Calculated properties

According to r²SCAN+DMFT at 600 K, paramagnetic, orthorhombic perovskite O3RhSr has a largest unscreened (instantaneous) local moment along one axis within DMFT of 1.38 Bohr magnetons, a max. long-lived local moment m_z (DMFT, PM phase) of 0.48 Bohr magnetons and a band gap of the paramagnetic state from DMFT of 0.0 eV.